[r2SCAN] tetragonal Ba3CaAg4 (space group #123): interband ε2 at 0.5 eV = 34, interband ε2 at 0.75 eV = 13, interband ε2 at 1 eV = 5.5, interband ε2 at 1.25 eV = 4.5, interband ε2 at 1.5 eV = 5.7, interband ε2 at 2 eV = 8.3
[r2SCAN+rVV10] monoclinic NiGeTe4 (space group #10): interband ε2 at 3 eV = 11, interband ε2 at 5 eV = 6.6
[r2SCAN] Sc8As3Te4S (space group R-3m): interband ε2 at 0.5 eV = 24, interband ε2 at 0.75 eV = 6.1, interband ε2 at 1 eV = 3.2, interband ε2 at 1.25 eV = 5.8, interband ε2 at 1.5 eV = 12, interband ε2 at 2 eV = 8.1
[r2SCAN] tetragonal CaLa2Au3 (space group #123): interband ε2 at 0.5 eV = 57, interband ε2 at 0.75 eV = 41, interband ε2 at 1 eV = 30, interband ε2 at 1.25 eV = 19, interband ε2 at 1.5 eV = 14, interband ε2 at 2 eV = 12
[r2SCAN] rhombohedral Ca3Pd8In (space group #160): interband ε2 at 0.5 eV = 51, interband ε2 at 0.75 eV = 64, interband ε2 at 1 eV = 55, interband ε2 at 1.25 eV = 43, interband ε2 at 1.5 eV = 30, interband ε2 at 2 eV = 15
[r2SCAN] cubic MgZrCoPt (space group #216): interband ε2 at 3 eV = 15, interband ε2 at 5 eV = 7.9
[r2SCAN] NbMoNi6 (space group Pmm2): interband ε2 at 0.5 eV = 44, interband ε2 at 0.75 eV = 39, interband ε2 at 1 eV = 41, interband ε2 at 1.25 eV = 43, interband ε2 at 1.5 eV = 42, interband ε2 at 2 eV = 39
[r2SCAN] Sr3RhIn3Sn2 (space group P-62m): interband ε2 at 3 eV = 11, interband ε2 at 5 eV = 5.6
[r2SCAN] orthorhombic Er4Ni13C4 (space group #65): interband ε2 at 0.5 eV = 73, interband ε2 at 0.75 eV = 49, interband ε2 at 1 eV = 34, interband ε2 at 1.25 eV = 27, interband ε2 at 1.5 eV = 23, interband ε2 at 2 eV = 19
[r2SCAN] orthorhombic BaCaCu10 (space group #47): interband ε2 at 3 eV = 7.6, interband ε2 at 5 eV = 5.1
[r2SCAN] La4HfN5 (space group I4): interband ε2 at 0.5 eV = 12, interband ε2 at 0.75 eV = 3.1, interband ε2 at 1 eV = 1.7, interband ε2 at 1.25 eV = 1.8, interband ε2 at 1.5 eV = 1.2, interband ε2 at 2 eV = 2.4
[r2SCAN] rhombohedral Zr2PdZn16 (space group #160): interband ε2 at 0.5 eV = 80, interband ε2 at 0.75 eV = 57, interband ε2 at 1 eV = 35, interband ε2 at 1.25 eV = 27, interband ε2 at 1.5 eV = 24, interband ε2 at 2 eV = 19
[r2SCAN] ScIn2 (space group Cmmm): interband ε2 at 3 eV = 14, interband ε2 at 5 eV = 8.1
[r2SCAN] tetragonal Li3ScCd4 (space group #123): interband ε2 at 0.5 eV = 84, interband ε2 at 0.75 eV = 35, interband ε2 at 1 eV = 24, interband ε2 at 1.25 eV = 21, interband ε2 at 1.5 eV = 15, interband ε2 at 2 eV = 13
[r2SCAN] MgRuZn (space group Imma): interband ε2 at 0.5 eV = 35, interband ε2 at 0.75 eV = 31, interband ε2 at 1 eV = 29, interband ε2 at 1.25 eV = 20, interband ε2 at 1.5 eV = 17, interband ε2 at 2 eV = 24
[r2SCAN] Ca2Pt4Ge3P (space group P-4m2): interband ε2 at 0.5 eV = 66, interband ε2 at 0.75 eV = 44, interband ε2 at 1 eV = 30, interband ε2 at 1.25 eV = 27, interband ε2 at 1.5 eV = 23, interband ε2 at 2 eV = 13
[r2SCAN] orthorhombic CaAg5Zn7 (space group #44): interband ε2 at 0.5 eV = 197, interband ε2 at 0.75 eV = 86, interband ε2 at 1 eV = 44, interband ε2 at 1.25 eV = 26, interband ε2 at 1.5 eV = 16, interband ε2 at 2 eV = 7.6
[r2SCAN] orthorhombic La2Cu2In (space group #65): interband ε2 at 0.5 eV = 84, interband ε2 at 0.75 eV = 54, interband ε2 at 1 eV = 34, interband ε2 at 1.25 eV = 19, interband ε2 at 1.5 eV = 17, interband ε2 at 2 eV = 15
[r2SCAN] orthorhombic NbNiPt2 (space group #59): interband ε2 at 0.5 eV = 38, interband ε2 at 0.75 eV = 37, interband ε2 at 1 eV = 35, interband ε2 at 1.25 eV = 31, interband ε2 at 1.5 eV = 31, interband ε2 at 2 eV = 35
[r2SCAN] Hf3ZrN (space group Immm): interband ε2 at 3 eV = 12, interband ε2 at 5 eV = 6.4
[r2SCAN] monoclinic NaAuP (space group #12): interband ε2 at 3 eV = 9.4, interband ε2 at 5 eV = 8.1
[r2SCAN] hexagonal Zr6TiGa2 (space group #189): interband ε2 at 0.5 eV = 80, interband ε2 at 0.75 eV = 47, interband ε2 at 1 eV = 38, interband ε2 at 1.25 eV = 36, interband ε2 at 1.5 eV = 30, interband ε2 at 2 eV = 22
[r2SCAN] tetragonal CuAgGa (space group #129): interband ε2 at 0.5 eV = 50, interband ε2 at 0.75 eV = 16, interband ε2 at 1 eV = 17, interband ε2 at 1.25 eV = 17, interband ε2 at 1.5 eV = 16, interband ε2 at 2 eV = 17
[r2SCAN] orthorhombic ZrNbSb (space group #62): interband ε2 at 3 eV = 15, interband ε2 at 5 eV = 7.8